Computed values

## ordered Sn₀.₂₅Si₀.₇₅O₂ in C2/m
PET-OMAD-S (machine-learned potential) results
unit-cell volume (24 atoms): 212.0 Å³

## Br₆Cs₃In in P2₁/c
PBE results
volume of the unit cell (Z = 2): 890.4 Å³

## Pd
PBEsol results
conventional cell volume: 58.38 Å³
number of atoms in the cell: 4

## AsGa₃S₃ in Pc
r²SCAN+rVV10 results
volume of the conventional unit cell: 310.0 Å³
number of formula units Z: 2
volume per atom: 22.14 Å³

## AgKPr₂S₄ in Cmcm
r²SCAN+rVV10 results
unit-cell volume: 827.2 Å³
number of formula units Z: 4

## N₃NbTaTi in Imm2
LAK results
unit cell volume: 127.6 Å³
number of formula units Z: 2

## NbSe in C2/m
r²SCAN+rVV10 results
unit cell volume: 619.8 Å³
number of atoms in the cell: 32
volume per atom: 19.37 Å³

## CsPbSb in Cmc2₁
PET-MAD-S 1.6+D3(BJ) (machine-learned potential) results
unit cell volume (12 atoms): 512.1 Å³
volume per atom: 42.68 Å³

## LuTl₆Y in P4/mmm
PET-OMAD-S (machine-learned potential) results
unit cell volume (Z = 1): 203.4 Å³

## ordered Mg₀.₅Zn₀.₅O in P4/nmm
PBEsol+U results
unit cell volume: 76.50 Å³
number of atoms in the cell: 8

## GaSbS4 in I-4
r²SCAN+rVV10 results
unit cell volume: 301.8 Å³
number of formula units Z: 2

## AuW₃ in Fm3̄m
AM05 results
unit cell volume: 256.5 Å³
number of formula units Z: 4

## GePdS₃ in Pnnm
rev-vdW-DF2 results
conventional cell volume: 450.8 Å³
number of atoms in the cell: 20
volume per atom: 22.54 Å³

## ZrTiGe2O8 in Immm
rev-vdW-DF2+U results
unit-cell volume: 261.0 Å³
number of formula units Z: 2

## ordered Ga₀.₅In₀.₅As in P3m1
revPBE results
conventional cell volume: 109.2 Å³
number of atoms in the cell: 4
volume per atom: 27.31 Å³

## S₂Sb₅Se₅ in C2/m
r²SCAN+D4 results
unit-cell volume: 653.8 Å³
number of atoms in the cell: 24